Compound; Space group; Method; Remark; Maximum zone-center phonon frequency (no LO-TO splitting) [cm⁻¹]
ordered ZnCl1.5Br0.5; Pmm2, orthorhombic; r2SCAN+D3(BJ); without LO-TO splitting; 303